Calculated properties

## Li2BaSe2 [I4/mmm, #139]
r2SCAN results
hull distance: 31 meV per atom
E_coh: 3.83 eV/atom
mass density: 4.44 g cm⁻³

## C14H13NO [Pc, #7]
r2SCAN+rVV10 results
hull distance: 157 meV per atom
E_coh: 5.13 eV/atom
mass density: 1.36 g cm⁻³